1. Ge2As2Te5 (P-3m1): r²SCAN+rVV10 K_0 40 GPa
2. F-43m BeSe(111)A on P-3m1 HfS2(0001): r²SCAN+rVV10 interface separation energy 0.40 J m⁻², d_min (film–substrate) 2.31 Å, dipole-induced potential shift at the interface 0.08 eV
3. tetragonal TaMnRh6 (P4/mmm): GGA-PBEsol D(E) averaged from about 0.2 eV below to about 0.2 eV above E_F 0.944 states/eV per atom, spin polarization ratio near the Fermi energy 33.13 %, maximum local spin moment 3.014 μ_B
4. HfRh2Fe (P4/mmm): GGA-PBEsol (remark: not the ground state) magnetic moment 0.84 μB per atom
5. monoclinic ordered Na0.5Li0.5SbS2 (C2): r²SCAN + spin-orbit coupling electronic band gap at the r2SCAN+SOC level 0.87 eV
6. Hf5Ga (Cmmm): r²SCAN mean Bader effective charge Q_B of Hf 0.28 e, mean Bader effective charge Q_B of Ga -1.38 e
7. triclinic Tl2SiS3 (P-1), silicon-on-sulfur antisite, Wyckoff position 2i (0.48, 0.75, 1.0), at the chemical potential limit that most favours the defect: r²SCAN+rVV10 with HSE06 band edges defect formation energy at the valence band maximum (q = +2) 0.89 eV, defect formation energy at the valence band maximum (q = +1) 1.74 eV, defect formation energy at the valence band maximum (q = 0) 2.32 eV, defect formation energy at the valence band maximum (q = -1) 3.75 eV, defect formation energy at the valence band maximum (q = -2) 5.51 eV
8. WRu3Al2 (P4/mmm), +1% biaxial strain in the (100) plane: HISS D(E) averaged from about 0.2 eV below to about 0.2 eV above E_F 0.255 states/eV per atom, avg. in-plane stress (+ = tension) 4.334 GPa
9. tetragonal SrPdZnSi2 (I-4m2): r²SCAN C11 158 GPa, C12 43.7 GPa, C13 66.2 GPa, C33 165 GPa, C44 64.3 GPa, C66 41.8 GPa
10. hexagonal Ba3Al5 (P6_3/mmc): r²SCAN relative increase in electrical resistivity with temperature at 300 K 0.35 % per K, electrical resistivity at 77 K 26 micro-ohm cm, ρ_wire (8 nm, 300 K, best of three axes) 140 micro-ohm cm, electronic mean free path λ at T = 300 K weighted by contribution to the current 3.5 nm, Drude relaxation time at 300 K 6.1 fs, carrier thermal conductivity at 300 K according to the Wiedemann–Franz law 5.5 W m⁻¹ K⁻¹
11. hexagonal Zr5BBi3 (P6_3/mcm): r²SCAN g(E_F) 0.32 per eV per atom
12. monoclinic C15H11FO (Cc): r²SCAN + spin-orbit coupling electronic band gap at the r2SCAN+SOC level 2.58 eV